Simulation summary

Calculations on MnFeCoGe [F-43m] with r2SCAN yield a 450 nm reflectance of 57 %, a 550 nm reflectance of 46 %, a 633 nm reflectance of 45 % and a 650 nm reflectance of 45 %. Calculations on Ti6CO2N3 [C2/m] with r2SCAN yield a 450 nm reflectance of 46 %, a 550 nm reflectance of 67 %, a 633 nm reflectance of 73 % and a 650 nm reflectance of 74 %. Calculations on BaIn2Sb [P4mm] with r2SCAN+rVV10 yield a 450 nm reflectance of 54 %, a 550 nm reflectance of 51 %, a 633 nm reflectance of 47 % and a 650 nm reflectance of 47 %. Calculations on CuPt2RhO6 [Cmmm] with r2SCAN+U yield a 450 nm reflectance of 37 %, a 550 nm reflectance of 30 %, a 633 nm reflectance of 31 % and a 650 nm reflectance of 31 %. Calculations on Mg8RuAu2 [Immm] with r2SCAN yield a 450 nm reflectance of 61 %, a 550 nm reflectance of 60 %, a 633 nm reflectance of 60 % and a 650 nm reflectance of 61 %. With r2SCAN, we obtain for ZrCoPtZn [F-43m] a 450 nm reflectance of 46 %, a 550 nm reflectance of 49 %, a 633 nm reflectance of 48 % and a 650 nm reflectance of 48 %. Calculations on Ca2PdAu3Al4 [P-4m2] with r2SCAN yield a 450 nm reflectance of 64 %, a 550 nm reflectance of 61 %, a 633 nm reflectance of 69 % and a 650 nm reflectance of 70 %. Calculations on Pt5Cu [Cmmm] with r2SCAN yield a 450 nm reflectance of 70 %, a 550 nm reflectance of 74 %, a 633 nm reflectance of 76 % and a 650 nm reflectance of 76 %. Calculations on CaRhP [I4_1md] with r2SCAN yield a 450 nm reflectance of 50 %, a 550 nm reflectance of 51 %, a 633 nm reflectance of 51 % and a 650 nm reflectance of 51 %. Calculations on Ca4InSnP2 [Amm2] with r2SCAN+rVV10 yield a 450 nm reflectance of 46 %, a 550 nm reflectance of 42 %, a 633 nm reflectance of 39 % and a 650 nm reflectance of 40 %. With r2SCAN, we obtain for Pt2CuSi4 [R-3m] a 450 nm reflectance of 49 %, a 550 nm reflectance of 55 %, a 633 nm reflectance of 55 % and a 650 nm reflectance of 55 %. Calculations on Ti3Al [P6_3/mmc] with r2SCAN yield a 450 nm reflectance of 58 %, a 550 nm reflectance of 56 %, a 633 nm reflectance of 55 % and a 650 nm reflectance of 54 %.